First-principles data

orthorhombic indium molybdenum oxide (InMoO4) (space group Cmmm); r²SCAN+U (remark: the magnetic order is undecided); magnetic moment per atom: 0.17 μ_B/atom
Ba2ZnO3 (space group C2/c); r²SCAN+rVV10; magnetic moment per atom: 0.00 μ_B/atom
orthorhombic lead ytterbium copper selenide (PbYbCuSe3) (space group Cmcm); DFT-r2SCAN; magnetic moment per atom: 0.00 μ_B/atom
La2AlSi (space group Amm2); DFT-r2SCAN; magnetic moment per atom: 0.00 μ_B/atom
cubic B3 Eu4 Li1 N6 (space group Im-3m); DFT-r2SCAN; magnetic moment per atom: 2.00 μ_B/atom
monoclinic strontium yttrium selenide (SrY2Se4) (space group P2/c); DFT-r2SCAN; magnetic moment per atom: 0.00 μ_B/atom
monoclinic uranium titanium sulfide (UTi3S8) (space group C2/m); r²SCAN+rVV10; magnetic moment per atom: 0.17 μ_B/atom
NaBiO3 (space group Pnma); DFT-r2SCAN; magnetic moment per atom: 0.00 μ_B/atom
tetragonal Mn3Pd5 intermetallic (space group P4/mmm); DFT-r2SCAN; magnetic moment per atom: 0.00 μ_B/atom
tetragonal barium titanium oxide (BaTi4O9) (space group P4/n); DFT-HSE06; magnetic moment per atom: 0.00 μ_B/atom
triclinic nickel tin fluoride (NiSnF4) (space group P-1); r²SCAN+U; magnetic moment per atom: 0.00 μ_B/atom
tetragonal B2 Gd2 N2 Ni1 Rh1 (space group P-4m2); DFT-r2SCAN; magnetic moment per atom: 0.00 μ_B/atom
YbFeTeO6 (space group P-31c); r²SCAN+U; magnetic moment per atom: 0.44 μ_B/atom
orthorhombic calcium rhodium oxide (CaRh2O4) (space group Pnma); r²SCAN+rVV10; magnetic moment per atom: 0.00 μ_B/atom
CaLaO2(O2) (space group Cm); DFT-r2SCAN; magnetic moment per atom: 0.17 μ_B/atom
LiSi3BO8 (space group P1); DFT-r2SCAN; magnetic moment per atom: 0.00 μ_B/atom
TlMn3S6 (space group P-3m1); r²SCAN+rVV10; magnetic moment per atom: 0.96 μ_B/atom
tetragonal CrNi14Zn intermetallic (space group P4/mmm); DFT-r2SCAN; magnetic moment per atom: 0.35 μ_B/atom
MgV5O10 (space group P1); r²SCAN+U; magnetic moment per atom: 0.44 μ_B/atom
monoclinic potassium chromium bromide (K3CrBr6) (space group P21/c); r²SCAN+U+rVV10; magnetic moment per atom: 0.30 μ_B/atom
hexagonal Cs1 N20 Si8 Ta8 (space group P-6m2); DFT-r2SCAN (remark: the magnetic order is undecided); magnetic moment per atom: 0.05 μ_B/atom
monoclinic Mo2 S2 Se4 Si1 (space group Pc); DFT-r2SCAN; magnetic moment per atom: 0.00 μ_B/atom
trigonal Ir2Co5Ni3 intermetallic (space group P3m1); DFT-r2SCAN; magnetic moment per atom: 1.27 μ_B/atom
monoclinic Eu1 Ge1 K1 S4 (space group P21); PBE+D3; magnetic moment per atom: 0.86 μ_B/atom